Calculated properties

DFT (r2SCAN) predicts that AuCu3-type Sn3Gd has a largest spin moment within a sphere of 7.13 μB.